crystal & symmetry & case & method & remark & result \\
\hline
CdGd$_{3}$O & No. 166 & ε_[0001] = -1%, uniaxial & DFT (PBEsol) & - & mean strain normal to the load axis 0.269 % \\
cubic carbon(111) on a calcium cyanamide (01$\bar{1}$2) substrate, fit 2 & - & - & r2SCAN+rVV10 & - & shortest nearest-neighbour distance across the interface 1.48 angstrom \\
cobalt(0001)/Li-terminated lithium aluminate (101) interface & - & - & r2SCAN+rVV10 & - & separation between the metal and substrate slabs 1.75 angstrom \\
KEuPdO3 & C2/m & (201) surface, ending in O over Eu & DFT (r2SCAN) & - & E$_{surf}$ 0.78 J/m2 \\
Pb4SSe2Te & R3m & -1.5% biaxial strain in the (11-20) plane & r2SCANh & - & calculated minimum direct energy gap 1.028 eV; ΔE vs. the undeformed cell 4.166 meV atom⁻¹; half-trace of the in-plane stress tensor (compression negative) -1.528 GPa \\
Pd$_{7}$Au$_{2}$ & No. 162 & - & DFT (r2SCAN) & - & Pd 4d projected DOS at the Fermi level (states/eV per Pd atom) 1.23; Au 5d projected DOS at the Fermi level (states/eV per Au atom) 0.26 \\
Pt$_{3}$Ag$_{5}$ & No. 166 & - & OFR2 & doubtful & electronic DOS in a window of about ±0.2 eV centered on the Fermi energy 0.366 states/eV per atom \\
Cs$_{2}$Ce$_{2}$SnSe$_{6}$ & No. 12 & - & r2SCAN+rVV10 shifted to the HSE06 gap & - & refractive index at 589 nm approximately along c* 2.50; index of refraction along b at a wavelength of 589 nm 2.67; refractive index at 589 nm for light polarized at 5° to a 2.71 \\
SrPbMn$_{2}$Cl$_{8}$ & No. 119 & - & r2SCAN+U+rVV10 & - & electron DOS mass m$_{de}$ 1.5 mₑ; N$_{C}$ (300 K) 4.5e+19 per cm³; energy difference from the first conduction band to the next with the same spin 0.21 eV; energy offset to the CBM of the other spin channel 0.01 eV; effective hole mass 1.1 mₑ; hole density-of-states effective mass 2.2 mₑ \\
TbScGe & No. 139 & - & DFT (r2SCAN) & - & worst-axis resistivity scaling figure of merit ρ$_{0}$ × λ 63.9 ×10⁻¹⁶ Ω m²; current spin polarization 53 % \\
KCoNpCl$_{6}$ & No. 149 & - & r2SCAN+U+rVV10 & - & closest Co–Cl contact distance 2.47 angstrom; closest Np–Cl contact distance 2.75 angstrom; closest K–Cl contact distance 3.08 angstrom \\
Ca$_{2}$IrSi$_{2}$ & No. 12 & - & DFT (r2SCAN) & - & worst-axis resistivity scaling figure of merit ρ$_{0}$ × λ 56.2 ×10⁻¹⁶ Ω m² \\